First-principles data

r²SCAN+U run on Fe2ScF9 [P-3m1, trigonal] finished: maximum sphere-projected spin moment = 4.10 μ_B
r²SCAN+U run on NiSeO2 [P1, triclinic] finished: maximum sphere-projected spin moment = 1.61 μ_B
r2SCAN run on GdCoSi2 [Cmcm] finished: maximum sphere-projected spin moment = 7.08 μ_B
r2SCAN run on Sc3Mn3Ge2Si [P-62m] finished: maximum sphere-projected spin moment = 3.44 μ_B
r²SCAN+U+rVV10 run on FeZrCl6 [C2/c] finished: maximum sphere-projected spin moment = 3.61 μ_B
r2SCAN run on RuSbO4 [I41md, tetragonal] finished: maximum sphere-projected spin moment = 0.56 μ_B, mean spin-splitting energy over the uppermost 1 eV of the occupied bands = 0.089 eV, average spin splitting in the lowest 1 eV of unoccupied states = 0.013 eV, altermagnetic stabilisation energy, min E_other − min EAM = 1.8 meV per magnetic atom
r2SCAN run on Co2NiAlC [P4/mmm, tetragonal] finished: maximum sphere-projected spin moment = 0.94 μ_B, mean spin-splitting energy over the uppermost 1 eV of the occupied bands = 0.295 eV, average spin splitting in the lowest 1 eV of unoccupied states = 0.33 eV, maximum current spin polarization = 5 %, altermagnetic stabilisation energy, min E_other − min EAM = 0.0 meV per magnetic atom
r²SCAN+rVV10 run on CaCuCrTe3 [P21/m] finished: maximum sphere-projected spin moment = 3.18 μ_B
r2SCAN run on Sr2Np2N5 [Ima2, orthorhombic] finished: maximum sphere-projected spin moment = 1.71 μ_B, altermagnetic stabilisation energy, min E_other − min EAM = -13 meV per magnetic atom
r²SCAN+U+rVV10 run on Cs2NiAuO4 [Fdd2] finished: maximum sphere-projected spin moment = 0.79 μ_B, altermagnetic stabilisation energy, min E_other − min EAM = -2.6 meV per magnetic atom
r2SCAN run on Nb3Mn8In [Cm, monoclinic] finished: maximum sphere-projected spin moment = 3.18 μ_B
r²SCAN+rVV10 run on Ba3VS5 [Pnma, orthorhombic] finished: maximum sphere-projected spin moment = 0.83 μ_B, mean spin-splitting energy over the uppermost 1 eV of the occupied bands = 0.005 eV, average spin splitting in the lowest 1 eV of unoccupied states = 0.008 eV, altermagnetic stabilisation energy, min E_other − min EAM = 0.4 meV per magnetic atom
r²SCAN+U run on Na2AcPuO6 [P21/c, monoclinic] finished: maximum sphere-projected spin moment = 1.26 μ_B, altermagnetic stabilisation energy, min E_other − min EAM = -1.7 meV per magnetic atom
r2SCAN run on ZnInCrSe4 [Imma] finished: maximum sphere-projected spin moment = 2.94 μ_B, altermagnetic stabilisation energy, min E_other − min EAM = -31 meV per magnetic atom
r2SCAN run on CaTiIrO6 [P-31c] finished: maximum sphere-projected spin moment = 1.13 μ_B
r2SCAN run on LaMnZr2N4 [Cmcm, orthorhombic] finished: maximum sphere-projected spin moment = 2.92 μ_B